DFT (LDA) predicts that RbIF in I4/mmm has a volume of the conventional unit cell (12 atoms) of 331.5 Å³.

DFT-r2SCAN gives BiAlTeO6 in P-31c a volume of the conventional unit cell (Z = 2) of 224.1 Å³.

MACE-MPA-0 (machine-learned potential) predicts that MgZn3O4 in P3m1 has a volume of the conventional unit cell of 98.79 Å³ and a number of formula units Z of 1.

MACE-MPA-0+D3(BJ) (machine-learned potential) gives LuAlO3 in Cm a volume of the conventional unit cell of 235.0 Å³, a number of formula units Z of 4 and a volume per atom of 11.75 Å³.

DFT-r2SCAN gives Nb2CSn MAX phase a volume of the conventional unit cell of 127.1 Å³ and a number of atoms in the cell of 8.

DFT-HSE06 gives Li2RhIn in F-43m a volume of the conventional unit cell of 245.1 Å³, a number of atoms in the cell of 16 and a volume per atom of 15.32 Å³.

PET-OMat-S (machine-learned potential) gives Ni in Im-3m a volume of the conventional unit cell (2 atoms) of 21.66 Å³ and a volume per atom of 10.83 Å³.

DFT-PBE gives PtGeS in P213 a volume of the conventional unit cell (12 atoms) of 209.9 Å³.

DFT-PBE gives WNiAl3 in I4mm a volume of the conventional unit cell (Z = 2) of 142.4 Å³.

DFT-HSE06 predicts that HgCdSBr in Cmmm has a volume of the conventional unit cell of 913.6 Å³ and a number of formula units Z of 8.

DFT-r2SCAN predicts that TiNbC2 in Imma has a volume of the conventional unit cell of 343.5 Å³ and a number of atoms in the cell of 32.

WC gives In3GaAs4 in Amm2 a volume of the conventional unit cell of 453.4 Å³ and a number of atoms in the cell of 16.

r2SCAN+rVV10 gives Cd2Mn5Fe2S10 in P-1 a volume of the conventional unit cell (Z = 1) of 339.2 Å³ and a volume per atom of 17.85 Å³.

DFT-r2SCAN predicts that Y2CuTe4 in Fd-3m has a volume of the conventional unit cell (56 atoms) of 1805 Å³.

r2SCAN+rVV10 gives In3Se4 in R-3m a volume of the conventional unit cell (hexagonal axes) of 528.8 Å³, a number of formula units Z of 3 and a volume per atom of 25.18 Å³.

DFT-r2SCAN gives Hg5ZnS5Te in Cm a volume of the conventional unit cell of 645.0 Å³ and a number of atoms in the cell of 24.

r2SCAN+rVV10 gives Sb5O7F in C2/m a volume of the conventional unit cell of 885.6 Å³, a number of formula units Z of 4 and a volume per atom of 17.03 Å³.

DFT-r2SCAN predicts that SnWS4 in P-4m2 has a volume of the conventional unit cell (Z = 4) of 497.1 Å³ and a volume per atom of 20.71 Å³.

PET-OMAD-S+D3(BJ) (machine-learned potential) predicts that Zn3Se2S in Imm2 has a volume of the conventional unit cell of 247.3 Å³ and a number of formula units Z of 2.

DFT-PBE gives ZrTiSi2 in Pmmn a volume of the conventional unit cell of 134.4 Å³ and a number of formula units Z of 2.

rev-vdW-DF2 gives Hf3S4Te2 in C2/m a volume of the conventional unit cell of 473.7 Å³, a number of formula units Z of 2 and a volume per atom of 26.32 Å³.

HSE12+SOC predicts that WIr5Al4 in P4/mmm has a volume of the conventional unit cell of 134.7 Å³ and a number of atoms in the cell of 10.

DFT-r2SCAN gives Mg3SnO5 in Cmcm a volume of the conventional unit cell (36 atoms) of 363.2 Å³.

DFT-PBE gives Ca2Si2AsP2Cl3 in Cm a volume of the conventional unit cell (20 atoms) of 511.0 Å³.